Q: What does PET-OMAD-S (machine-learned potential) give for In4GaSb5 (Imm2) (+2.4% biaxial strain in the (001) plane, other dimensions held)?
A: The lowest ω_opt(Γ) (< 0 if imaginary) is 36.52 cm⁻¹.

Task: estimate the r2SCAN result for NbRh3In2 (P4/mmm).
Answer: electronic DOS at the Fermi energy 0.51 per eV per atom

Task: estimate the r2SCAN result for the 193Ir Mössbauer spectrum of Ir2AgZn3 (Cmmm).
Answer: iridium isomer shift referenced to metallic iridium -1.35 mm/s

Q: What does r²SCAN+rVV10 give for K4TlI5 (I4/m)?
A: The elastic shear modulus is 7.0 GPa, the tensile modulus is 18.1 GPa, the Poisson's coefficient ν is 0.30, the mass per unit volume is 3.86 g/cm³, the inverse volume compressibility is 14.9 GPa and the universal anisotropy index A^U is 4.1.